[PET-OMat-S (machine-learned potential)] Ca₃SrO₄ (Pm3̄m): mean atomic volume = 15.1 Å3/atom
[PET-MAD-S 1.6 (machine-learned potential)] tetragonal WSi₂: minimum optical phonon frequency ω_min at the Γ point (imaginary modes negative) = 273.7 1/cm